DFT results

| crystal | space group | functional | result |
|---|---|---|---|
| orthorhombic Ru2CuAl | #47 | r2SCAN | volume of the unit cell 51.86 Å³; number of formula units Z 1 |
| CsMgAgO2 | Cmme | r2SCAN+D3(BJ) | volume of the conventional unit cell 377.4 Å³; number of formula units Z 4; volume per atom 18.87 Å³ |
| triclinic CuHgInTe3 | #1 | r2SCAN+D4 | unit cell volume (Z = 1) 189.3 Å³ |
| orthorhombic LaPtGeSi | #63 | PBEsol | unit-cell volume 317.8 Å³; number of formula units Z 4; volume per atom 19.86 Å³ |
| rhombohedral Al5C3N | #166 | r2SCAN | conventional cell volume (hexagonal axes) 610.7 Å³; number of formula units Z 6; volume per atom 11.31 Å³ |
| Na4CaSb2 | R-3m | PBEsol | cell volume V (hexagonal axes, Z = 3) 587.9 Å³ |
| rhombohedral Ir2CuAl4 | #166 | HISS | unit-cell volume (hexagonal axes, Z = 3) 303.2 Å³ |
| orthorhombic Hf3TaCN3 | #71 | PBEsol | volume of the unit cell (16 atoms) 181.2 Å³; volume per atom 11.32 Å³ |
| hexagonal NbSnS4 | #187 | PBE+D3(BJ) | cell volume (Z = 1) 120.0 Å³ |
| monoclinic K2HOCl | #11 | r2SCAN | volume of the conventional unit cell (10 atoms) 209.5 Å³ |
| Rb2VBr4I2 | C2/m | PET-OMat-S (machine-learned potential) | volume of the conventional unit cell (18 atoms) 675.7 Å³; volume per atom 37.54 Å³ |
| orthorhombic CuGaAl2 | #63 | PBEsol | volume of the conventional unit cell (16 atoms) 248.2 Å³ |